Simulation summary

Crystal, Space group, Theory, Result, experiment
BaSr11Al4O16F4, No. 89, r²SCAN, distance to the convex hull 1 meV atom⁻¹; E_coh 5.72 eV per atom; calculated density 4.97 g/cm^3, -
C19H12F5NO2S, No. 2, r2SCAN+rVV10, distance to the convex hull 338 meV atom⁻¹; E_coh 5.14 eV per atom; calculated density 1.70 g/cm^3, -
BaAu2F8, No. 97, r²SCAN, distance to the convex hull 23 meV atom⁻¹; E_coh 3.53 eV per atom; calculated density 5.61 g/cm^3; ΔHf (incl. SOC) -2.103 eV per atom, -
Cs6Au2OBr2, No. 12, r2SCAN+rVV10, distance to the convex hull 97 meV atom⁻¹; E_coh 2.76 eV per atom; calculated density 4.60 g/cm^3; ΔHf (incl. SOC) -1.087 eV per atom, -
LaCuSe2, No. 14, r2SCAN+rVV10, distance to the convex hull 46 meV atom⁻¹; E_coh 4.94 eV per atom; calculated density 6.37 g/cm^3, "density 6.65 g/cm³ (monoclinic, X-ray)"
ZnAl4S7, No. 31, r2SCAN+rVV10, distance to the convex hull 102 meV atom⁻¹; E_coh 4.32 eV per atom; calculated density 2.29 g/cm^3, -
LaCrO4Cl, No. 12, r²SCAN, distance to the convex hull 0.0 meV atom⁻¹; E_coh 5.44 eV per atom; calculated density 3.79 g/cm^3, -
CdSiAsP, Cc, r²SCAN, distance to the convex hull 3 meV atom⁻¹; E_coh 3.24 eV per atom; calculated density 4.54 g/cm^3, -
Fr5TlF6, No. 12, r²SCAN, distance to the convex hull 22 meV atom⁻¹; calculated density 7.11 g/cm^3; ΔHf (incl. SOC) -2.584 eV per atom, -
Hf2Fe2CoRhAl2, P-4m2, r²SCAN, distance to the convex hull 81 meV atom⁻¹; E_coh 5.44 eV per atom; calculated density 10.27 g/cm^3; ΔHf (incl. SOC) -0.519 eV per atom, -
C27H29NO6S, No. 1, r2SCAN+rVV10, distance to the convex hull 219 meV atom⁻¹; E_coh 4.88 eV per atom; calculated density 1.43 g/cm^3, -
YAgSiS4, No. 11, r²SCAN, distance to the convex hull 56 meV atom⁻¹; E_coh 4.53 eV per atom; calculated density 3.70 g/cm^3, -